Ti3AuIn2 (space group P4/mmm, tetragonal) was studied in r2SCAN meta-GGA, where its ħω_p equals 3.43 eV, its rms electron group velocity at E_F equals 4.37 ×10⁵ m/s, its product of electrical resistivity ρ and carrier mean free path λ equals 20.1 ×10⁻¹⁶ Ω m², its lowest Drude plasma frequency equals 1.42 eV, its Drude plasma energy (maximum over directions) equals 4.08 eV and its product of resistivity and electron mean free path along the most favourable axis equals 14.5 ×10⁻¹⁶ Ω m².